With r²SCAN with HSE06 band edges, we obtain for a vacant Se site (VSe) in fischesserite (Ag3AuSe2) (growth conditions most conducive to defect formation) (remark: further charges may be stable) an energy of defect formation with the Fermi level at the gap centre of 1.23 eV.
With HSE06+SOC, we obtain for holes in rhombohedral BaSeF6 (No. 166) a maximum S²σ/τ at 300 K of 16 ×10¹⁰ W/(m K² s), a maximum S²σ/τ at 600 K of 31 ×10¹⁰ W/(m K² s) and a maximum S²σ/τ at 900 K of 36 ×10¹⁰ W/(m K² s).
With r²SCAN+rVV10 shifted to the HSE06 gap, we obtain for orthorhombic Cs3ZnI5 (No. 62) a refractive index in the long-wavelength limit of 1.85, an optical dielectric constant of 3.41, an index of refraction at 589 nm of 1.90, a birefringence Δn at long wavelengths of 0.020, a birefringence at 589 nm of 0.021 and an Abbe number Vd of 25.
Calculations on rhombohedral S (R-3) (at 2 GPa) with vdW-DF3-opt1 yield a lowest zone-centre optic mode frequency (negative when imaginary) of 129.2 cm^-1.
With r²SCAN+SOC, we obtain for monoclinic Y2CrN4 (No. 11) a thermopower S (undoped, T = 900 K) of -26 μV K⁻¹.
With PBEsol, we obtain for hexagonal Au2Sn3In (No. 187) a c-axis resistivity scaling figure of merit (ρ0λ) of 7.972 10⁻¹⁶ Ω m².
Calculations on monoclinic RbAg3GeS4 (No. 11) with r²SCAN+rVV10 yield a Rb-site Vzz of 1.96 ×10²¹ V/m², an EFG asymmetry parameter η at the Rb site of 0.01, a modulus of the rubidium nuclear quadrupole coupling e²Qq/h of 6.33 MHz, a highest-frequency Rb NQR line of 3.16 MHz, a Ge-site Vzz of -4.14 ×10²¹ V/m² and an EFG asymmetry parameter η at the Ge site of 0.92.
With r²SCAN+rVV10, we obtain for monoclinic Tl3Pa2PuTe6 (No. 12) a magnetic moment of 0.0 μB per atom.
Calculations on orthorhombic Sn3S2Se (No. 71) with PBEsol yield a lowest zone-centre optic mode frequency (negative when imaginary) of -40.35 cm^-1.
Calculations on Th2S5 (Pbcn) with r²SCAN yield a convex hull distance ΔE_hull of 0.0 meV/atom, a crystal binding energy relative to isolated atoms of 5.81 eV per atom, a ρ_calc of 6.90 g cm⁻³ and a ΔHf (incl. SOC) of -2.001 eV per atom. In experiments on it, the density is 6.92 g/cm³ (pycnometry).
Calculations on a Sr–Ga defect pair (SrHf–GaHf) in ordered Hf0.5Zr0.5O2 (No. 7) (alloy in an ordered configuration) with HSE06 yield an E_bind (isolated defects minus complex) for Ga_Hf^{1-} + Sr_Hf^{2-} → (Ga_Hf-Sr_Hf)^{3-} of 0.06 eV.
With r²SCAN+rVV10, we obtain for rhombohedral Na2LiSnBr6 (No. 146) an in-plane electron effective mass m*ab of 4.0 m₀.